DFT results

## tetragonal V4Rh4Ga2BiSb [I-4]
r2SCAN+rVV10 results
atomic volume: 17.2 A^3/atom

## K2Pu3O8(SeO3)2 [P-1]
r²SCAN results
size of the spin moment per plutonium atom with spin-orbit interaction included: 1.54 μB
net μ_spin (SOC): 5.59 μB per formula unit

## HfGe2 on AlAs(110)
r²SCAN results
interfacial energy: 0.853 J/m²

## monoclinic Cd2Si2AsP3(001) [C2], half a layer of As termination above Cd
r²SCAN results
outward shift δz of outer As atoms with respect to mid-slab: -0.33 Å

## Cs2LiLuBi2 [Ibam]
r2SCAN + spin-orbit coupling results
band gap E_g including spin-orbit coupling (r2SCAN): 1.17 eV

## BaZn(CO3)2 [R-3], holes
HSE06 + spin-orbit coupling results
remark: The holes are so heavy that they may hop rather than move in bands, which the calculation assumes
300 K Seebeck coefficient when doped to 1e+18 carriers per cubic centimeter: 838 μV K⁻¹
300 K Seebeck coefficient when doped to 1e+19 carriers per cubic centimeter: 640 μV K⁻¹
300 K Seebeck coefficient when doped to 1e+20 carriers per cubic centimeter: 442 μV K⁻¹
300 K Seebeck coefficient when doped to 1e+21 carriers per cubic centimeter: 245 μV K⁻¹

## triclinic Ag2Cd2In2TeSe5 [P1]
GGA-PBEsol results
bulk elastic modulus: 51 GPa

## tetragonal Cu15InAl4 [P4/mmm]
r²SCAN results
copper 3d density of states at the Fermi energy per eV per copper atom: 0.075
indium 5s density of states at the Fermi energy per eV per indium atom: 0.058
indium 5p density of states at the Fermi energy per eV per indium atom: 0.41
aluminum 3p density of states at the Fermi energy per eV per aluminum atom: 0.42

## hexagonal MnAl5(10-10) [P6_322], film thickness 12.4 Å
r²SCAN results
remark: doubtful
electron work function: 4.13 eV

## Ca5Cu [C2/m]
r²SCAN results
principal component of the electric field gradient at the copper site: -3.67 ×10²¹ V/m²
quadrupole asymmetry parameter for copper: 0.39
magnitude of the Cu quadrupole coupling constant: 19.5 MHz
highest pure quadrupole resonance frequency of copper: 10.0 MHz

## cubic K4Br3Cl [Pm-3m]
r2SCAN+rVV10 results
electron effective mass for density of states calculations: 0.40 m_0
effective DOS N_c (T = 300 K): 6.3e+18 cm⁻³
energy separation between the two lowest conduction bands: 1.10 eV
hole eff. mass: 3.1 m_0
hole density-of-states effective mass: 5.7 m_0
effective density of states for holes at T = 300 K: 3.4e+20 cm⁻³

## tetragonal CsAgI2 [I4/mcm]
r2SCAN+rVV10 results
E above hull: 6 meV/atom
cohesive energy E_c: 2.75 eV atom⁻¹
mass density: 5.33 g/cm^3
formation energy E_f calculated with spin–orbit coupling (SOC): -1.022 eV atom⁻¹

## tetragonal Y2Ti2O5S2 (yttrium titanium oxysulfide) [I4/mmm], (101)-oriented surface, film thickness 7.4 Å
GGA-PBEsol results
E_vac − E_VBM: 4.98 eV

## trigonal Rb3AgHg2Cl8 [P-3m1]
r2SCAN+rVV10 results
conduction-band effective mass parallel to the ab plane: 0.39 m_0
effective electron mass in the c direction: 0.75 m_0

## Bi2CuFeO6 [R3]
r2SCAN+U results
E above hull: 40 meV/atom
mass density: 8.70 g/cm^3
formation energy E_f calculated with spin–orbit coupling (SOC): -1.177 eV atom⁻¹

## tetragonal Ni6GeAs [P4/mmm]
r²SCAN results
elastic modulus c11: 329 GPa
elastic modulus c12: 139 GPa
elastic modulus c13: 162 GPa
elastic modulus c33: 305 GPa
elastic modulus c44: 98.5 GPa
elastic modulus c66: 71.1 GPa